Within r²SCAN+rVV10, CrTe2 (space group P6_3mc) is found to have an E_above_hull of 29 meV per atom, a cohesive energy (E_coh) of 3.27 eV atom⁻¹, a DOS at E_F of 0.44 per eV per atom, a bare electronic specific heat coefficient γ of 3.12 mJ/(mol K²), a crystal density of 6.45 g/cc and a formation energy E_f calculated with spin–orbit coupling (SOC) of -0.357 eV atom⁻¹. Within r²SCAN+rVV10, ReBr3 (space group R-3m) is found to have an isochoric molar heat capacity at 50 K of 36.8 J/(mol K), an isochoric molar heat capacity at 100 K of 69.2 J/(mol K), an isochoric molar heat capacity at 200 K of 89.6 J/(mol K), an isochoric molar heat capacity at 298 K of 94.8 J/(mol K), an isochoric molar heat capacity at 600 K of 98.4 J/(mol K) and an isochoric molar heat capacity at 1000 K of 99.2 J/(mol K). Within r2SCAN, Ni8La2P (space group Amm2) is found to have an E_above_hull of 29 meV per atom, a cohesive energy (E_coh) of 4.85 eV atom⁻¹, a DOS at E_F of 0.64 per eV per atom, a bare electronic specific heat coefficient γ of 16.6 mJ/(mol K²) and a crystal density of 8.13 g/cc. Within r2SCAN, AuCoSc4 (space group C2/c) is found to have an E_above_hull of 50 meV per atom, a cohesive energy (E_coh) of 4.45 eV atom⁻¹, a DOS at E_F of 0.87 per eV per atom, a bare electronic specific heat coefficient γ of 12.24 mJ/(mol K²), a crystal density of 5.94 g/cc and a formation energy E_f calculated with spin–orbit coupling (SOC) of -0.424 eV atom⁻¹. Within a learned potential, harmonic, on a structure that the potential relaxed and DFT didn't, ScHf2N3 (space group P-3m1) (element: Hf) is found to have an ω_upper/ω_lower of the lowest phonon gap (MLIP, 1 if none) of 1.05, a ZPE (MLIP) of 65.5 meV per atom, a vibrational entropy at 298 K from a machine-learning potential of 114.0 J/(mol K), a MLIP-predicted mean hafnium phonon frequency of 149 cm-1 and a single-axis rms vibrational amplitude of hafnium at 298 K with a machine learning interatomic potential of 0.048 Å. Within r²SCAN+rVV10, SnPuK2Te4 (space group P2/m) is found to have an E_above_hull of 41 meV per atom, a cohesive energy (E_coh) of 3.42 eV atom⁻¹, a DOS at E_F of 0.60 per eV per atom, a bare electronic specific heat coefficient γ of 11.36 mJ/(mol K²), a crystal density of 5.51 g/cc and a formation energy E_f calculated with spin–orbit coupling (SOC) of -1.030 eV atom⁻¹. Within r²SCAN, harmonic, WHo6O12 (space group R-3) is found to have a lattice vibrational entropy (r2SCAN, T = 298 K) of 414 J/(mol K), an ω_max(Γ) (r2SCAN, no LO-TO splitting) of 801 cm-1, a largest imaginary phonon frequency (r2SCAN, given as negative, 0 if none) of 0 cm-1, a softest optical mode frequency at the Γ point (r2SCAN, negative for an unstable mode) of 86 cm-1, a first moment of the normalized r2SCAN phonon density of states of 329 cm-1 and a r2SCAN zero-point vibrational energy of 61.1 meV per atom. Within r2SCAN, CuPd2 (space group I4/mmm) is found to have an E_above_hull of 0.0 meV per atom, a cohesive energy (E_coh) of 4.11 eV atom⁻¹, a DOS at E_F of 0.96 per eV per atom, a bare electronic specific heat coefficient γ of 6.81 mJ/(mol K²) and a crystal density of 11.07 g/cc. Within r2SCAN, Mg2Rh4AlGe (space group P4/mmm) is found to have an E_above_hull of 0.0 meV per atom, a cohesive energy (E_coh) of 4.88 eV atom⁻¹, a DOS at E_F of 0.19 per eV per atom, a bare electronic specific heat coefficient γ of 3.52 mJ/(mol K²) and a crystal density of 8.43 g/cc. Within r²SCAN+rVV10, amorphous Ge38In19Se43 (remark: a learned potential made the glass) is found to have a vibrational entropy at 300 K of 4.93 k_B per atom and a zero-point vibrational energy (ZPVE) of 25.2 meV per atom. Within r2SCAN, amorphous CuMo (atomic ratio Cu:Mo = 58:42) (remark: a learned potential made the glass; the alloy has partly unmixed; some cells are partly ordered) is found to have a vibrational entropy at 300 K of 4.09 k_B per atom and a zero-point vibrational energy (ZPVE) of 30.7 meV per atom. chalcopyrite SnMgAs2 (space group I-42d) was studied in PBEsol, where its average linear CTE at 300 K equals 3.248 ×10⁻⁶ K⁻¹, its Grüneisen coefficient at a temperature of 300 K equals 0.355, its C_P(T = 300 K) equals 93.44 J/(mol K) and its standard entropy at 298.15 K equals 143.36 J/(mol K). amorphous Si63B37 oxide was studied in r²SCAN+rVV10 (remark: a learned potential made the glass), where its vibrational entropy at 300 K equals 1.67 k_B per atom and its zero-point vibrational energy (ZPVE) equals 114 meV per atom. Within r2SCAN, MnHf4N2 (space group Cmcm) is found to have an E_above_hull of 62 meV per atom, a cohesive energy (E_coh) of 6.60 eV atom⁻¹, a DOS at E_F of 0.39 per eV per atom, a bare electronic specific heat coefficient γ of 6.37 mJ/(mol K²), a crystal density of 12.84 g/cc and a formation energy E_f calculated with spin–orbit coupling (SOC) of -1.138 eV atom⁻¹. GaPd2SrGe (space group P4/nmm) was studied in r2SCAN, where its E_above_hull equals 25 meV per atom, its cohesive energy (E_coh) equals 4.09 eV atom⁻¹, its DOS at E_F equals 0.54 per eV per atom, its bare electronic specific heat coefficient γ equals 6.35 mJ/(mol K²) and its crystal density equals 7.43 g/cc. Within r²SCAN+rVV10, RuLa3Te2 (space group I4/mmm) is found to have an E_above_hull of 47 meV per atom, a cohesive energy (E_coh) of 5.33 eV atom⁻¹, a DOS at E_F of 0.44 per eV per atom, a bare electronic specific heat coefficient γ of 6.18 mJ/(mol K²), a crystal density of 6.76 g/cc and a formation energy E_f calculated with spin–orbit coupling (SOC) of -1.261 eV atom⁻¹. Ga2InCa4 (space group R-3m) was studied in r2SCAN, where its E_above_hull equals 92 meV per atom, its cohesive energy (E_coh) equals 2.76 eV atom⁻¹, its DOS at E_F equals 0.42 per eV per atom, its bare electronic specific heat coefficient γ equals 7.00 mJ/(mol K²) and its crystal density equals 3.42 g/cc. Within PBEsol+DMFT, Hf4Fe4Cu2Rh2AlIn3 (space group Fmm2) (-0.5% biaxial strain in the (001) plane) is found to have an electronic specific-heat coefficient γ of 41.42 mJ/(mol K²). Within r2SCAN, the PtPb4 crystal is found to have a relative volume change upon formation from the pure elements of -1.29 %, a formation enthalpy of -80.5 kJ/mol, an energy relative to competing phases of -21.5 kJ/mol, an elastic modulus (E) of 40.8 GPa, an inverse volume compressibility of 51 GPa and a shear modulus G of 15 GPa. LaRhAu2 (space group P4/mmm) was studied in r2SCAN, where its E_above_hull equals 119 meV per atom, its cohesive energy (E_coh) equals 4.64 eV atom⁻¹, its DOS at E_F equals 0.24 per eV per atom, its bare electronic specific heat coefficient γ equals 2.24 mJ/(mol K²), its crystal density equals 13.31 g/cc and its formation energy E_f calculated with spin–orbit coupling (SOC) equals -0.593 eV atom⁻¹. Within a learned potential, harmonic, on a structure that the potential relaxed and DFT didn't, Ga3Pt8Pr3 (space group Immm) is found to have an ω_upper/ω_lower of the lowest phonon gap (MLIP, 1 if none) of 1.15, a ZPE (MLIP) of 21.2 meV per atom and a vibrational entropy at 298 K from a machine-learning potential of 619 J/(mol K). Within r2SCAN, AlAu2La (space group R-3m) is found to have an E_above_hull of 78 meV per atom, a cohesive energy (E_coh) of 4.36 eV atom⁻¹, a DOS at E_F of 0.70 per eV per atom, a bare electronic specific heat coefficient γ of 6.64 mJ/(mol K²), a crystal density of 10.23 g/cc and a formation energy E_f calculated with spin–orbit coupling (SOC) of -0.805 eV atom⁻¹. Er2Cs3Br9 (space group R-3c) was studied in r²SCAN+rVV10, where its vibrational entropy at 50 K equals 178 J/(mol K), its vibrational entropy at 100 K equals 360 J/(mol K), its vibrational entropy at 200 K equals 581 J/(mol K), its vibrational entropy at 298 K equals 717 J/(mol K), its vibrational entropy at 600 K equals 958 J/(mol K) and its vibrational entropy at 1000 K equals 1135 J/(mol K). PdBaGe3 (space group I4mm) was studied in r2SCAN, where its vibrational entropy at 50 K equals 24.5 J/(mol K), its vibrational entropy at 100 K equals 76.0 J/(mol K), its vibrational entropy at 200 K equals 150.5 J/(mol K), its vibrational entropy at 298 K equals 197.5 J/(mol K), its vibrational entropy at 600 K equals 283.0 J/(mol K) and its vibrational entropy at 1000 K equals 346.5 J/(mol K). Au2Pd3Mg2 (space group C2/m) was studied in r2SCAN, where its E_above_hull equals 60 meV per atom, its cohesive energy (E_coh) equals 3.74 eV atom⁻¹, its DOS at E_F equals 0.35 per eV per atom, its bare electronic specific heat coefficient γ equals 5.74 mJ/(mol K²), its crystal density equals 11.23 g/cc and its formation energy E_f calculated with spin–orbit coupling (SOC) equals -0.522 eV atom⁻¹. Within r²SCAN, quasi-harmonic to first order, at constant pressure, with the electrons' part, if any, TbB3O6 (space group Pca2_1) is found to have a heat capacity at constant pressure at 300 K (r2SCAN) of 133 J/(mol K). Zn2SnTe4 (space group P-42m) was studied in r²SCAN+rVV10, where its E_above_hull equals 30 meV per atom, its cohesive energy (E_coh) equals 2.77 eV atom⁻¹, its DOS at E_F equals 0.005 per eV per atom, its bare electronic specific heat coefficient γ equals 0.077 mJ/(mol K²), its crystal density equals 5.73 g/cc and its formation energy E_f calculated with spin–orbit coupling (SOC) equals -0.353 eV atom⁻¹. ZnIr2La3 (space group Pnma) was studied in r2SCAN, where its E_above_hull equals 24 meV per atom, its cohesive energy (E_coh) equals 5.25 eV atom⁻¹, its DOS at E_F equals 0.80 per eV per atom, its bare electronic specific heat coefficient γ equals 11.22 mJ/(mol K²), its crystal density equals 9.43 g/cc and its formation energy E_f calculated with spin–orbit coupling (SOC) equals -0.644 eV atom⁻¹. SnZnMgSe4 (space group I-4) was studied in r²SCAN+rVV10, where its isochoric molar heat capacity at 50 K equals 62.3 J/(mol K), its isochoric molar heat capacity at 100 K equals 114.8 J/(mol K), its isochoric molar heat capacity at 200 K equals 154.0 J/(mol K), its isochoric molar heat capacity at 298 K equals 164.5 J/(mol K), its isochoric molar heat capacity at 600 K equals 172.2 J/(mol K) and its isochoric molar heat capacity at 1000 K equals 173.6 J/(mol K). Mo2Zr3HfSi4 (space group Amm2) ((001) plane strained biaxially by +1%) was studied in PBEsol+DMFT, where its electronic specific-heat coefficient γ equals 8.31 mJ/(mol K²). Within PBEsol+DMFT, Heusler GaFe2Ti is found to have an electronic specific-heat coefficient γ of 22.828 mJ/(mol K²). Within r2SCAN, AuPb2 with 2 of 16 Pb atoms replaced by Al (remark: it fails the test of stability) is found to have a relative volume change upon formation from the pure elements of -0.27 %, a formation enthalpy of -0.0711 eV/atom and an energy relative to competing phases of 0.0607 eV/atom.